Simulation summary

cubic Ta₇Ge in Pm3̄ by PBEsol -> Poisson's ratio ν_H in the Hill approximation 0.310, polycrystalline longitudinal elastic wave velocity v_l 4.486 km s⁻¹, v_t (polycrystal) 2.355 km s⁻¹, Debye temperature from elastic constants 302.5 K
MgZr3N4 in Pm-3m by HISS+SOC -> Poisson's ratio ν_H in the Hill approximation 0.216, polycrystalline longitudinal elastic wave velocity v_l 8.923 km s⁻¹, v_t (polycrystal) 5.370 km s⁻¹, Debye temperature from elastic constants 784.1 K
cubic PtV₃N in Pm3̄m by PBEsol -> Poisson's ratio ν_H in the Hill approximation 0.282, polycrystalline longitudinal elastic wave velocity v_l 6.696 km s⁻¹, v_t (polycrystal) 3.687 km s⁻¹, Debye temperature from elastic constants 538.1 K
cubic AlRhMnNb in F4̄3m by PBEsol -> Poisson's ratio ν_H in the Hill approximation 0.296, polycrystalline longitudinal elastic wave velocity v_l 6.629 km s⁻¹, v_t (polycrystal) 3.570 km s⁻¹, Debye temperature from elastic constants 495.6 K
cubic AuLaNaSb in F4̄3m by PBEsol -> Poisson's ratio ν_H in the Hill approximation 0.328, polycrystalline longitudinal elastic wave velocity v_l 3.240 km s⁻¹, v_t (polycrystal) 1.638 km s⁻¹, Debye temperature from elastic constants 185.3 K